Computed values

Formula & Symmetry & Theory & Result \\
\hline
NiSbO$_2$ & C222$_1$ & r2SCAN+U & formation energy -1.0 eV/atom \\
CaCoSi2 & R-3m & r2SCAN + spin-orbit coupling & magnetic anisotropy energy -0.16 meV per magnetic atom; spin magnetisation 0.15 T \\
L12 TmTl$_3$ & - & r2SCAN & mean on site force constant (Tm) 52 N/m; mean on site force constant (Tl) 55 N/m \\
La$_2$Ni & Cmcm & r2SCAN & nearest neighbours (La–Ni) 2.78 Å \\